compound; symmetry; system; method; remark; result
stannite Cu2CdSiTe4; I-42m; -; r2SCAN+rVV10, harmonic; -; "ratio of the frequencies just above and just below the lowest phonon gap in r2SCAN (1 for a gapless spectrum) 1.8; zero-point energy (ZPE) calculated with r2SCAN 26.2 meV atom⁻¹; entropy of lattice vibrations at 298 K at the r2SCAN level 322.4 J/(mol K)"
W2LaN3; P4/mmm; -; PET-MAD, harmonic, on a structure that the potential relaxed and DFT didn't; -; "first phononic band gap edge ratio from a machine-learned interatomic potential (upper/lower, 1 when there is no gap) 1.13; ZPE (MLIP) 54.6 meV atom⁻¹; vibrational entropy at 298 K from a machine-learning potential 150.0 J/(mol K)"
Ca8Ir2Ag; Cm; -; r2SCAN; -; "energy above the hull (EAH) 47 meV atom⁻¹; atomization energy per atom 3.33 eV/atom; density of states at the Fermi level 0.49 per eV per atom; unenhanced Sommerfeld coefficient γ 12.8 mJ/(mol K²); ρ_calc 4.11 g cm⁻³; formation enthalpy with spin-orbit coupling -0.238 eV/atom"
Ga4PtRh3Y2; P-4m2; -; r2SCAN; -; "energy above the hull (EAH) 39 meV atom⁻¹; atomization energy per atom 5.07 eV/atom; density of states at the Fermi level 0.45 per eV per atom; unenhanced Sommerfeld coefficient γ 10.5 mJ/(mol K²); ρ_calc 8.96 g cm⁻³; formation enthalpy with spin-orbit coupling -0.904 eV/atom"
KVH2P2O6; Cmc21; -; r2SCAN+U; -; "S_vib at 50 K 18 J/(mol K); S_vib at 100 K 59 J/(mol K); S_vib at 200 K 139 J/(mol K); S_vib at 298 K 204 J/(mol K); S_vib at 600 K 353 J/(mol K); S_vib at 1000 K 485 J/(mol K)"
YMg14Mn; P-6m2; -; r2SCAN; -; "energy above the hull (EAH) 55 meV atom⁻¹; atomization energy per atom 1.93 eV/atom; density of states at the Fermi level 0.45 per eV per atom; unenhanced Sommerfeld coefficient γ 16.8 mJ/(mol K²); ρ_calc 2.19 g cm⁻³"
ordered In0.2Ga0.8N; Imm2; -; r2SCAN; -; "wavenumber of the lowest-lying optical phonon at the Brillouin zone centre (negative if imaginary) 98.14 cm^-1; direction-averaged CLTE at 300 K 3.583 ppm/K; overall Grueneisen parameter (T = 300 K) 0.800; molar heat capacity at constant pressure and 300 K 36.04 J/(mol K); S(298.15 K) 35.14 J/(mol K)"
La2Ir3CuSn4; P-4m2; -; r2SCAN; -; "energy above the hull (EAH) 36 meV atom⁻¹; atomization energy per atom 5.23 eV/atom; density of states at the Fermi level 0.58 per eV per atom; unenhanced Sommerfeld coefficient γ 13.7 mJ/(mol K²); ρ_calc 10.5 g cm⁻³; formation enthalpy with spin-orbit coupling -0.607 eV/atom"
TiYB4; P6/mmm; -; PBEsol+DMFT; -; Sommerfeld constant 3.840 mJ/(mol K²)
Mg3CdSe4; P-43m; -; r2SCAN+rVV10; -; "heat capacity at constant volume (50 K) 64.0 J/(mol K); heat capacity at constant volume (100 K) 120.8 J/(mol K); heat capacity at constant volume (200 K) 170.4 J/(mol K); heat capacity at constant volume (298 K) 185.6 J/(mol K); heat capacity at constant volume (600 K) 196.0 J/(mol K); heat capacity at constant volume (1000 K) 198.4 J/(mol K)"
CoTiSi; Pnma; at 8 GPa; PBEsol+DMFT; -; Sommerfeld constant 7.137 mJ/(mol K²)
Se86As14 glass; -; -; r2SCAN+rVV10; a learned potential made the glass; "vibrational contribution to the entropy at 300 K 5.30 k_B per atom; ZPE 24.7 meV atom⁻¹"
GaPdRhTi; F-43m; constrained to the MnRhPdGa lattice; PBEsol+DMFT; -; Sommerfeld constant 9.016 mJ/(mol K²)
RhBiO3; R3c; -; r2SCAN; -; "S_vib at 50 K 10.5 J/(mol K); S_vib at 100 K 32.0 J/(mol K); S_vib at 200 K 75.0 J/(mol K); S_vib at 298 K 111.5 J/(mol K); S_vib at 600 K 188.5 J/(mol K); S_vib at 1000 K 250.0 J/(mol K)"
Sr2RhZn5; I4mm; -; r2SCAN; -; "energy above the hull (EAH) 99 meV atom⁻¹; atomization energy per atom 2.28 eV/atom; density of states at the Fermi level 0.57 per eV per atom; unenhanced Sommerfeld coefficient γ 10.80 mJ/(mol K²); ρ_calc 5.39 g cm⁻³"
ZnCo2Zr; Fm-3m; -; r2SCAN; -; "energy above the hull (EAH) 34 meV atom⁻¹; atomization energy per atom 4.38 eV/atom; density of states at the Fermi level 0.42 per eV per atom; unenhanced Sommerfeld coefficient γ 3.92 mJ/(mol K²); ρ_calc 8.19 g cm⁻³"